## cubic sodium copper cobalt oxide (NaCu3Co4O12) (No. 204), double counting: following, kelvin: 600
PBEsol+DMFT at 600 K results
magnetic-ion PDOS normalized to the total DOS at the poorer DMFT gap edge (0 when the gap is absent or determined by a wide band): 0.0 %
electronic heat capacity coefficient by DMFT: 114 mJ/(mol K²)